{"compound": "CdHg3SeS2Te", "space_group": "Cm", "method": "vdW-DF3-opt1", "unit cell volume [Å³]": 460.4, "number of formula units Z": 2}